According to r2SCAN, α-zirconium diantimonide (ZrSb2) has a hull distance of 0.0 meV/atom, a cohesive energy (E_coh) of 4.23 eV atom⁻¹, a Fermi-level density of states of 0.17 per eV per atom, a band-structure Sommerfeld coefficient γ_band of 1.20 mJ/(mol K²), a density of 7.48 g cm⁻³ and a spin-orbit-corrected formation energy per atom of -0.637 eV atom⁻¹. According to PBEsol, AuKTe (P6₃/mmc, #194) has a lowest zone-center optical phonon frequency (negative if imaginary) of 29.15 cm⁻¹, an average linear thermal expansion coefficient at 300 K of 26.43 10⁻⁶/K, a linear thermal expansivity normal to the c-axis at 300 K of 9.160 10⁻⁶/K, a CTE ∥ c at 300 K of 60.96 10⁻⁶/K, an overall Grueneisen parameter (T = 300 K) of 1.419 and a C_p at 300 K of 75.96 J/(mol K). At the r2SCAN level, ZrScY₂N₄ (P2/m, #10) shows a hull distance of 22 meV/atom, a cohesive energy (E_coh) of 6.66 eV atom⁻¹, a Fermi-level density of states of 0.15 per eV per atom, a band-structure Sommerfeld coefficient γ_band of 2.80 mJ/(mol K²) and a density of 5.89 g cm⁻³. At the PBEsol+DMFT level, Ni₃PdCo (Cm, #8) shows a Sommerfeld coefficient γ of 130.25 mJ/(mol K²). At the r2SCAN level, NiNb₄Si (P4/mcc, #124) shows a molar heat capacity at constant volume at 50 K of 27.0 J/(mol K), a molar heat capacity at constant volume at 100 K of 79.2 J/(mol K), a molar heat capacity at constant volume at 200 K of 123.0 J/(mol K), a molar heat capacity at constant volume at 298 K of 136.2 J/(mol K), a molar heat capacity at constant volume at 600 K of 145.8 J/(mol K) and a molar heat capacity at constant volume at 1000 K of 148.2 J/(mol K). At the r2SCAN, quasi-harmonic to first order, at constant pressure, with the electrons' part, if any level, GaAuO₂ (R3̄m, #166) shows a heat capacity at constant pressure at 300 K (r2SCAN) of 80.4 J/(mol K). According to r2SCAN, AlCuGeS₄ (I4̄, #82) has a phonon entropy at 50 K of 16.8 J/(mol K), a phonon entropy at 100 K of 56.0 J/(mol K), a phonon entropy at 200 K of 130.2 J/(mol K), a phonon entropy at 298 K of 186.9 J/(mol K), a phonon entropy at 600 K of 300.3 J/(mol K) and a phonon entropy at 1000 K of 387.1 J/(mol K). In experiments on CoSi2 (Fm-3m), the linear thermal expansion coefficient is 10.1 10⁻⁶/K (CaF2 type), the heat capacity is 15.62 cal/(mol K) (293 K) and the standard entropy is 15.3 cal/(mol K) (CaF2 type, 298 K). At the r2SCAN level, fluorite-type cobalt disilicide (CoSi2) shows an average linear thermal expansion coefficient at 300 K of 7.840 10⁻⁶/K, an overall Grueneisen parameter (T = 300 K) of 1.675, a C_p at 300 K of 64.26 J/(mol K) and a S at 298.15 K of 59.49 J/(mol K). According to r2SCAN, Sn₄Sr₃ (Cmcm, #63) has a hull distance of 57 meV/atom, a cohesive energy (E_coh) of 3.29 eV atom⁻¹, a Fermi-level density of states of 0.43 per eV per atom, a band-structure Sommerfeld coefficient γ_band of 7.07 mJ/(mol K²), a density of 5.26 g cm⁻³ and a spin-orbit-corrected formation energy per atom of -0.659 eV atom⁻¹. According to r2SCAN, Ba3Ni2Sn7 (Cmmm) has a hull distance of 108 meV/atom, a cohesive energy (E_coh) of 3.65 eV atom⁻¹, a Fermi-level density of states of 0.61 per eV per atom, a band-structure Sommerfeld coefficient γ_band of 17.2 mJ/(mol K²), a density of 6.82 g cm⁻³ and a spin-orbit-corrected formation energy per atom of -0.464 eV atom⁻¹. According to r2SCAN, CuZr₂Ge₄ (Cmcm, #63) has a phonon entropy at 50 K of 15.4 J/(mol K), a phonon entropy at 100 K of 67.2 J/(mol K), a phonon entropy at 200 K of 161.0 J/(mol K), a phonon entropy at 298 K of 224.7 J/(mol K), a phonon entropy at 600 K of 343.0 J/(mol K) and a phonon entropy at 1000 K of 431.2 J/(mol K). At the r2SCAN level, GaIn₃Ba (Cmcm, #63) shows a hull distance of 6 meV/atom, a cohesive energy (E_coh) of 2.92 eV atom⁻¹, a Fermi-level density of states of 0.18 per eV per atom, a band-structure Sommerfeld coefficient γ_band of 2.10 mJ/(mol K²) and a density of 6.52 g cm⁻³. At the r2SCAN level, Ni2ZnAl2 (P-3m1) shows a hull distance of 99 meV/atom, a cohesive energy (E_coh) of 4.04 eV atom⁻¹, a Fermi-level density of states of 0.38 per eV per atom, a band-structure Sommerfeld coefficient γ_band of 4.55 mJ/(mol K²) and a density of 5.82 g cm⁻³. At the r2SCAN level, PtRh₂V (Amm2, #38) shows a hull distance of 3 meV/atom, a cohesive energy (E_coh) of 5.77 eV atom⁻¹, a Fermi-level density of states of 0.76 per eV per atom, a band-structure Sommerfeld coefficient γ_band of 7.12 mJ/(mol K²), a density of 13.6 g cm⁻³ and a spin-orbit-corrected formation energy per atom of -0.462 eV atom⁻¹. According to r2SCAN, Mg2Au3Ga2 (C2/m) has a hull distance of 90 meV/atom, a cohesive energy (E_coh) of 3.12 eV atom⁻¹, a Fermi-level density of states of 0.24 per eV per atom, a band-structure Sommerfeld coefficient γ_band of 3.99 mJ/(mol K²), a density of 9.90 g cm⁻³ and a spin-orbit-corrected formation energy per atom of -0.368 eV atom⁻¹. According to r2SCAN, VNb₂Te₄ (C2/m, #12) has a hull distance of 9 meV/atom, a cohesive energy (E_coh) of 4.38 eV atom⁻¹, a Fermi-level density of states of 0.43 per eV per atom, a band-structure Sommerfeld coefficient γ_band of 7.14 mJ/(mol K²), a density of 7.26 g cm⁻³ and a spin-orbit-corrected formation energy per atom of -0.569 eV atom⁻¹. According to r2SCAN, Ru₂ZnBa₆O₁₂ (C2/m, #12) has a phonon entropy at 50 K of 48 J/(mol K), a phonon entropy at 100 K of 164 J/(mol K), a phonon entropy at 200 K of 378 J/(mol K), a phonon entropy at 298 K of 542 J/(mol K), a phonon entropy at 600 K of 876 J/(mol K) and a phonon entropy at 1000 K of 1136 J/(mol K). According to r2SCAN, Ga₅Ag₇La (Imm2, #44) has a hull distance of 66 meV/atom, a cohesive energy (E_coh) of 3.10 eV atom⁻¹, a Fermi-level density of states of 0.30 per eV per atom, a band-structure Sommerfeld coefficient γ_band of 9.4 mJ/(mol K²) and a density of 8.79 g cm⁻³. According to r2SCAN, bilayer perovskite Rh₂Sr₃O₇ has a hull distance of 10 meV/atom, a cohesive energy (E_coh) of 5.07 eV atom⁻¹, a Fermi-level density of states of 0.37 per eV per atom, a band-structure Sommerfeld coefficient γ_band of 10.6 mJ/(mol K²) and a density of 6.15 g cm⁻³. At the r2SCAN level, Ca4YMg5 (P4/mmm) shows a hull distance of 17 meV/atom, a cohesive energy (E_coh) of 2.19 eV atom⁻¹, a Fermi-level density of states of 0.75 per eV per atom, a band-structure Sommerfeld coefficient γ_band of 17.8 mJ/(mol K²) and a density of 2.01 g cm⁻³. According to r2SCAN, Ag2Ga has a reaction volume change ΔV/V_0 (elements → compound) of -6.49 %, an enthalpy of formation of -3.12 kJ/mol, an energy with respect to the most stable combination of other phases of -3.0 kJ/mol, a Young's modulus of elasticity of 75.9 GPa, a bulk modulus B of 97 GPa and a shear modulus of elasticity of 28 GPa. According to r2SCAN, AuRu₄Zr₅ (P4/mmm, #123) has a hull distance of 30 meV/atom, a cohesive energy (E_coh) of 6.37 eV atom⁻¹, a Fermi-level density of states of 0.41 per eV per atom, a band-structure Sommerfeld coefficient γ_band of 9.8 mJ/(mol K²), a density of 9.83 g cm⁻³ and a spin-orbit-corrected formation energy per atom of -0.672 eV atom⁻¹. According to r2SCAN, Au₃MgLa₂Ge₄ (P4̄m2, #115) has a hull distance of 44 meV/atom, a cohesive energy (E_coh) of 4.20 eV atom⁻¹, a Fermi-level density of states of 0.37 per eV per atom, a band-structure Sommerfeld coefficient γ_band of 8.7 mJ/(mol K²), a density of 9.24 g cm⁻³ and a spin-orbit-corrected formation energy per atom of -0.684 eV atom⁻¹. According to r2SCAN, InCoTi (P6̄2m, #189) has a hull distance of 161 meV/atom, a cohesive energy (E_coh) of 4.09 eV atom⁻¹, a Fermi-level density of states of 0.60 per eV per atom, a band-structure Sommerfeld coefficient γ_band of 4.23 mJ/(mol K²) and a density of 7.79 g cm⁻³. At the r2SCAN, harmonic level, Ga₄Hg₂GeSiP₈ (Pm, #6) shows an upper-to-lower edge frequency ratio of the lowest phonon band gap (r2SCAN, 1 if no gap) of 1.08, a vibrational zero-point energy at the r²SCAN level of 45.0 meV/atom and a S_vib(298 K, r2SCAN) of 448 J/(mol K). At the PBEsol+DMFT level, Zr₇HfTi (P6̄m2, #187) shows a Sommerfeld coefficient γ of 18.873 mJ/(mol K²). At the r2SCAN level, plutonium(IV) selenite (Pu(SeO3)2) (P2₁/c, #14) shows a phonon entropy at 50 K of 21.6 J/(mol K), a phonon entropy at 100 K of 63.0 J/(mol K), a phonon entropy at 200 K of 142.2 J/(mol K), a phonon entropy at 298 K of 205.2 J/(mol K), a phonon entropy at 600 K of 339.3 J/(mol K) and a phonon entropy at 1000 K of 449.1 J/(mol K). According to r2SCAN, Au₃Ba₂Ge (Pmm2, #25) has a hull distance of 46 meV/atom, a cohesive energy (E_coh) of 3.78 eV atom⁻¹, a Fermi-level density of states of 0.49 per eV per atom, a band-structure Sommerfeld coefficient γ_band of 6.84 mJ/(mol K²), a density of 9.21 g cm⁻³ and a spin-orbit-corrected formation energy per atom of -0.740 eV atom⁻¹. According to PBEsol+DMFT, TiTe2 (P63mc) has a Sommerfeld coefficient γ of 4.665 mJ/(mol K²). At the r2SCAN level, Ir₃PaRb₂O₁₂ (R3̄m, #166) shows a hull distance of 37 meV/atom, a cohesive energy (E_coh) of 5.08 eV atom⁻¹, a Fermi-level density of states of 0.21 per eV per atom, a band-structure Sommerfeld coefficient γ_band of 8.8 mJ/(mol K²), a density of 6.93 g cm⁻³ and a spin-orbit-corrected formation energy per atom of -1.594 eV atom⁻¹. According to PET-MAD, by thermodynamic integration, Ta₃S₂ (Aem2, #39) has a melting point predicted by a universal machine-learning interatomic potential of 1936 K, a heat of fusion by a universal potential of 123.5 kJ/mol and a relative volume change upon melting from a universal machine-learning interatomic potential of 4.2 %. At the r2SCAN level, GaMn₈Ta₃ (P3m1, #156) shows a hull distance of 60 meV/atom, a cohesive energy (E_coh) of 4.44 eV atom⁻¹, a Fermi-level density of states of 0.58 per eV per atom, a band-structure Sommerfeld coefficient γ_band of 16.4 mJ/(mol K²), a density of 10.62 g cm⁻³ and a spin-orbit-corrected formation energy per atom of -0.066 eV atom⁻¹.